Formula	Symmetry	System	Functional	Remark	Result	expt.
3C-silicon carbide	F-43m	+2% [110] uniaxial strain, lateral dimensions fixed	GFN1-xTB (tight binding)	-	directionally averaged hole effective mass (harmonic mean) 0.729 m₀; E_strained − E_unstrained 5.641 meV per atom; uniaxial stress (tension positive) 7.901 GPa	unstrained SiC (3C, F-43m): hole mass 0.45 m_e
stishovite (silicon dioxide)	P42/mnm	uniaxially strained by -3.6% along [110]	DFT (LDA)	-	directionally averaged hole effective mass (harmonic mean) 1.168 m₀	-
wurtzite beryllium sulphide	-	-	PBE+D3(BJ)	-	directionally averaged hole effective mass (harmonic mean) 0.580 m₀	-
LiLu4AlSe8	F-43m	-2.4% biaxial strain in the (110) plane	DFT-PBEsol	-	directionally averaged hole effective mass (harmonic mean) 0.361 m₀; E_strained − E_unstrained 7.731 meV per atom; half-trace of the in-plane stress tensor (compression negative) -1.997 GPa	-
YGaO3	C2/m	-	DFT-PBEsol	-	directionally averaged hole effective mass (harmonic mean) 2.439 m₀	-
orthorhombic Hg3MgS4	Amm2	-	SCAN	-	directionally averaged hole effective mass (harmonic mean) 0.156 m₀	-
zircon-type lutetium orthovanadate	I41/amd	-	DFT (LDA)	doubtful	directionally averaged hole effective mass (harmonic mean) 8.555 m₀	-
c-boron nitride	-	biaxial ε_∥ = +3%, (110) plane	mBJ	-	directionally averaged hole effective mass (harmonic mean) 0.578 m₀	-